- Na3H(OH)2 (C2, No. 5): the Wannier-Mott model (on r2SCAN's masses and permittivity) binding energy of the exciton by the Wannier-Mott model 1.296 eV, radius of the exciton by the Wannier-Mott model 2.3 Å